First-principles data

Q: What does DFT-r2SCAN give for AgPd5 (P4/mmm, no. 123)?
A: The unit cell volume (Z = 1) is 91.66 Å³.

Task: estimate the DFT-r2SCAN result for La3Si4 (Immm, no. 71).
Answer: unit-cell volume 335.7 Å³ and number of formula units Z 2

Q: What does DFT-r2SCAN give for TaHfCAs (P-3m1, no. 164)?
A: The unit cell volume is 119.2 Å³ and the number of atoms in the cell is 8.

Q: What does DFT-PBEsol give for TiNi2Zn (Fm-3m)?
A: The cell volume is 194.0 Å³ and the number of atoms in the cell is 16.

Task: estimate the DFT-r2SCAN result for AlCu2Au (P4/mmm, no. 123).
Answer: unit cell volume (4 atoms) 54.69 Å³

Q: What does SCAN give for MoTa (Pm-3m, no. 221)?
A: The conventional cell volume is 32.84 Å³ and the number of formula units Z is 1.

Q: What does DFT-PBEsol give for YTiPtPd (F-43m)?
A: The unit-cell volume (Z = 4) is 287.7 Å³.

Task: estimate the DFT-PBE result for WVSi2 (Pmmm, no. 47).
Answer: unit cell volume 54.99 Å³ and number of formula units Z 1

Task: estimate the HSE12 result for AlMo (Fd-3m, no. 227).
Answer: volume of the unit cell (Z = 8) 234.5 Å³

Q: What does rigid-ion Morse (force field) give for ZrMg2SiO6 (R3, no. 146)?
A: The volume of the unit cell (hexagonal axes, 30 atoms) is 315.8 Å³.

Task: estimate the DFT-r2SCAN result for Bi2SSe2 (Pnnm).
Answer: conventional cell volume (Z = 2) 304.5 Å³

Q: What does HSE06+D3 give for Si2Se (Pmmn, no. 59)?
A: The unit cell volume (6 atoms) is 124.4 Å³.

Q: What does SevenNet-l3i5 (machine-learned potential) give for Ge4SSe7 (C2)?
A: The cell volume is 696.6 Å³ and the number of formula units Z is 2.

Q: What does DFT-PBEsol give for Al2Cu3Co3 (R-3m, no. 166)?
A: The unit cell volume (hexagonal axes, 24 atoms) is 274.0 Å³.

Q: What does r2SCAN+rVV10 give for EuFrSb (P4/nmm, no. 129)?
A: The conventional cell volume is 275.9 Å³ and the number of atoms in the cell is 6.

Task: estimate the DFT-r2SCAN result for Mg2Zn3SeS4 (Cm).
Answer: conventional cell volume (20 atoms) 428.4 Å³

Q: What does r2SCAN+U give for MnFeMoSb2P6O24 (R3, no. 146)?
A: The cell volume V (hexagonal axes, Z = 3) is 1348 Å³.

Task: estimate the rSCAN result for tetragonal SrC2 (I4/mmm, no. 139).
Answer: unit-cell volume 114.1 Å³ and number of formula units Z 2

Q: What does DFT-PBEsol give for SeO2 (Fdd2, no. 43)?
A: The unit cell volume is 333.8 Å³ and the number of formula units Z is 8.

Q: What does DFT-r2SCAN give for Ba2PdO3 (Immm)?
A: The cell volume V (Z = 2) is 210.2 Å³.

Q: What does DFT-PBE give for Au4Mn (Pnma, no. 62)?
A: The unit cell volume is 347.6 Å³ and the number of formula units Z is 4.

Q: What does DFT-HSE06 give for Sr2IrPtN2 (Pmmm)?
A: The unit cell volume (6 atoms) is 111.6 Å³.

Task: estimate the DFT (LDA) result for CuIn (P63/mmc).
Answer: unit-cell volume 69.77 Å³, number of formula units Z 2 and volume per atom 17.44 Å³

Q: What does rev-vdW-DF2 give for Mn (R-3m, no. 166)?
A: The unit-cell volume (hexagonal axes, 9 atoms) is 94.47 Å³.

Q: What does DFT-PBEsol give for Zr6CN5 (R32)?
A: The cell volume V (hexagonal axes, 36 atoms) is 440.9 Å³ and the volume per atom is 12.25 Å³.

Q: What does r2SCAN+rVV10 give for CdGe2I6 (C2/m)?
A: The unit cell volume (Z = 2) is 643.6 Å³.

Task: estimate the PET-MAD-S 1.6+D3(BJ) (machine-learned potential) result for Au3CsAsCl (P3m1, no. 156) (remark: doubtful: it relaxed to a cell whose proportions differ from the given one's by over 8%).
Answer: volume of the unit cell (6 atoms) 171.5 Å³

Q: What does DFT-r2SCAN give for Sr2NaSbO (Cmcm, no. 63)?
A: The volume of the conventional unit cell is 513.0 Å³ and the number of formula units Z is 4.

Task: estimate the DFT-r2SCAN result for Sc2ThLaBaSi2S (P4/nmm, no. 129).
Answer: volume of the conventional unit cell (16 atoms) 431.7 Å³ and volume per atom 26.98 Å³

Q: What does revTPSS give for Al3Cu3Ir2 (P-62m, no. 189)?
A: The cell volume V is 109.3 Å³ and the number of atoms in the cell is 8.

Task: estimate the r2SCAN+rVV10 result for scheelite-type WBaO4.
Answer: cell volume V (24 atoms) 396.2 Å³

Task: estimate the DFT-r2SCAN result for Ti2Ge (P6_3/mmc, no. 194).
Answer: volume of the unit cell (6 atoms) 93.84 Å³